Calculated properties

With PET-OMat-S (machine-learned potential), we obtain for Sc<sub>5</sub>ZrP<sub>6</sub> in C2/m, no. 12 a volume of the unit cell of 448.5 Å³ and a number of atoms in the cell of 24.